Calculated properties

silica (SiO$_2$) in R-3, conduction-band electrons / r2SCAN+SOC / Seebeck coefficient at 900 K and a carrier concentration of 1e+18 cm⁻³: -573 μV/K / Seebeck coefficient at 900 K and a carrier concentration of 1e+19 cm⁻³: -376 μV/K / Seebeck coefficient at 900 K and a carrier concentration of 1e+20 cm⁻³: -187 μV/K
Ca$_2$N$_2$I in C2/c / DFT (r2SCAN) / net spin moment: 0.0 μB per atom
CaRh3Si2 in P6/mmm / DFT (LDA) (remark: without LO-TO splitting) / highest-frequency Γ mode without LO–TO splitting: 434 cm⁻¹
zirconium phosphate sulfate (Zr$_2$(PO$_4$)$_2$(SO$_4$)) in Pc / DFT (r2SCAN) / electron effective mass m*: 13.00 m0
Nd$_5$GeS$_4$ in I4/m / r2SCAN+rVV10 / mass density: 6.25 g/cc / energy above the convex hull of competing phases: 1 meV/atom / density of states at the Fermi level: 0.36 per eV per atom
Sr3BN3 in P4/mmm, S on N's site, site 1c at 0.5 0.5 0, in the growth that favours it most / r2SCAN with HSE06 band edges (remark: further charges may be stable) / ΔE$_f$(q = 0) with the Fermi energy at the VBM: 1.44 eV
Sr6CaMg5 in Cmmm / DFT (r2SCAN) / ω$_p$: 2.81 eV / root-mean-square Fermi velocity: 3.42 ×10⁵ m/s / resistivity–mean free path product (ρλ): 23.7 ×10⁻¹⁶ Ω m² / ω$_p$,min: 2.61 eV / highest plasma frequency ω$_p$ in any direction: 3.11 eV / resistivity × MFP along the best axis: 19.5 ×10⁻¹⁶ Ω m²
Pt$_{10}$NiPd in P2/m / DFT (PBEsol) / net spin moment: 0.0 μB per atom
FeVSe$_2$ in P-4m2 / r2SCAN+rVV10 / average partial charge on iron by Bader partitioning: 0.46 e / average partial charge on vanadium by Bader partitioning: 1.18 e / average partial charge on selenium by Bader partitioning: -0.82 e
Ni3Fe in P4/nmm / DFT (r2SCAN) / heat of formation: 0.0 eV per atom
ZrAgAl in P-6m2, (10-11) surface, ending in Al over Zr / DFT (r2SCAN) / E$_{vac}$ − E$_F$: 4.2 eV
V$_2$FeGe(001) surface in Ama2, V-terminated, with Fe beneath and, on the other side, V-terminated, with Ge beneath / DFT (r2SCAN) / mean E$_{surf}$: 2.50 J m⁻² / isotropic part of the mean tensile surface stress: 1.3 N/m
KCuF$_6$ in R-3m / r2SCAN shifted to the HSE06 gap / theoretical absorption onset relative to the band gap: 0.21 eV / lowest photon energy with direct absorption coefficient α$_{dir}$ ≥ 10 μm⁻¹: 2.99 eV / 589 nm absorption coefficient due to k-conserving transitions: 0.00 per μm / ideal PCE at 0.5 μm absorber thickness (direct transitions only): 7.7 %
PtS4F in P-1 / r2SCAN+rVV10 / n(Pt 5d) per atom summed over filled states: 8.6 / mean energy of the filled platinum 5d states measured from the valence band edge: -2.74 eV / n(S 3p) per atom summed over filled states: 3.8 / mean energy of the filled sulfur 3p states measured from the valence band edge: -3.96 eV / n(F 2p) per atom summed over filled states: 5.2 / mean energy of the filled fluorine 2p states measured from the valence band edge: -5.86 eV
monoclinic C17H15CdNO6 in #15, neutral N monovacancy, N-rich / r2SCAN+rVV10 / unrelaxed E$_{form}$: 5.46 eV / change in total magnetization: 1 μ_B
Ag$_8$CuSn$_3$ in P3m1 / optB86b-vdW / theoretical energy band gap: 0.0 eV
AgGa4Al3 in C2/m / DFT (r2SCAN) / Bader volume averaged over Ag sites: 20.5 Å³ / Bader volume averaged over Ga sites: 18.9 Å³ / Bader volume averaged over Al sites: 13.7 Å³
ZnSnSbAs in I2$_1$2$_1$2$_1$ / r2SCAN+rVV10 / electronic density of states N(E$_F$) with SO coupling: 0.002 per eV per atom
KUTaS6 in P312 / r2SCAN+rVV10 shifted to the HSE06 gap / theoretical absorption onset relative to the band gap: 0.14 eV / lowest photon energy with direct absorption coefficient α$_{dir}$ ≥ 10 μm⁻¹: 2.30 eV / 589 nm absorption coefficient due to k-conserving transitions: 2.6 per μm / ideal PCE at 0.5 μm absorber thickness (direct transitions only): 23.0 %
AgZn$_3$GaS$_5$ in P1 / strained cells' levels (r2SCAN, without spin-orbit coupling) / deformation potential constant for holes: 2.0 eV
Ag$_2$AlBS$_4$ in I-4 / DFT (r2SCAN) / CBM shift per unit temperature at room temperature excluding lattice expansion: -0.18 meV/K / zero-point renormalization of the conduction band minimum at fixed lattice parameters: -50 meV / conduction band edge shift at room temperature (fixed lattice): -84 meV
HfNbMn2 in P4/mmm / DFT (r2SCAN) / net spin moment: 0.0 μB per atom
titanium monosulfide (TiS) in P6$_3$/mmc / HSEsol / lowest Γ-point phonon frequency excluding acoustic modes (imaginary reported as negative): 269.8 cm⁻¹
NbCuGeSi in P4/nmm / DFT (r2SCAN) / n(Nb 4d) per atom summed over filled states: 4.6 / normalized first moment of the occupied Nb 4d projected density of states about E$_F$: -2.93 eV / n(Cu 3d) per atom summed over filled states: 9.7 / normalized first moment of the occupied Cu 3d projected density of states about E$_F$: -3.84 eV / n(Ge 4s) per atom summed over filled states: 1.3 / normalized first moment of the occupied Ge 4s projected density of states about E$_F$: -9.75 eV